We ran HSE12s+SOC on Zr₂AgAs₄ [P-4m2, no. 115] and found that its conventional cell volume is 138.5 Å³ and its number of atoms in the cell is 7.